Q: What does DFT-r2SCAN give for FeHfTe [#216]?
A: The volume of the unit cell (12 atoms) is 217.9 Å³.